DFT results

Formula  Space group  Case  Functional  Remark  Result
caesium zirconate  Cmcm  -  r²SCAN  -  total (electronic + ionic) dielectric constant 13.6
SrAg$_{2}$Se$_{2}$  P$\bar{3}$m1  -  r2SCAN + spin-orbit coupling  The undoped crystal's own electrons and holes change the coefficient by 10 μV/K or more up to 10¹⁸ per cm³ at 900 K, and the second set's often at heavier doping and lower temperature too. Those values hang on the gap, and on giving electrons and holes the same relaxation time. r2SCAN usually makes a gap too narrow. HSE06 gives these bands a gap of 1.39 eV  σ/τ (undoped, 600 K) 0.00038 ×10¹⁸ per Ω m s; σ/τ (undoped, 900 K) 0.016 ×10¹⁸ per Ω m s
(100)-oriented Pt$_{5}$ZnP surface  P4/mmm  Pt$_{2}$Zn termination above Pt$_{3}$P and, on the other side, Pt$_{3}$P termination above Pt$_{2}$Zn  r²SCAN  -  mean surface energy γ 1.91 J m-2; isotropic part of the mean tensile surface stress 2.4 N/m
Ca2Y  P-3m1  -  r²SCAN  -  average partial charge on calcium by Bader partitioning 0.74 e; average partial charge on yttrium by Bader partitioning -1.48 e
SrNiAs$_{2}$  Cmcm  -  r²SCAN  -  mean Sr Bader volume 18.1 Å3; mean Ni Bader volume 13.8 Å3; mean As Bader volume 24.0 Å3
(130)-oriented SrSnGeO$_{5}$ surface  C2/c  2 O termination above O  r²SCAN  -  E − E$_{VBM}$ of occupied surface states 1.12 eV; surface LUMO depth below the bulk conduction band minimum 0.71 eV; directionally averaged tensile surface stress 1.3 N/m
Zr5Cr  C2/m  -  r²SCAN  -  free-carrier plasma frequency 3.03 eV; rms Fermi velocity ⟨v_F²⟩^(1/2) 2.43 ×10⁵ m/s; electrical resistivity times electron MFP 14.1 ×10⁻¹⁶ Ω m²; smallest intraband plasma frequency 2.32 eV; ω$_{p}$,max 3.87 eV; resistivity–mean free path product along the best axis 8.95 ×10⁻¹⁶ Ω m²
SrLa$_{2}$In$_{9}$  P4/mmm  -  r²SCAN  -  In 5p orbital occupancy per atom 1.9; occupied In 5p band center relative to the Fermi level -2.42 eV